monoclinic NiP2 (C2/c) / r²SCAN / GH 76.62 GPa / VRH-averaged elastic modulus E 189.7 GPa / energy relative to the pyrite phase -2.27 meV per atom / ν (Hill average) 0.238 / longitudinal sound speed in the polycrystalline material 6.990 km s⁻¹
I41/amd Sn(101) on P6322 BaAl2O4(0001) / r2SCAN+rVV10 (remark: this method failed a lab check: work of separation) / interfacial work of separation 0.74 J m⁻²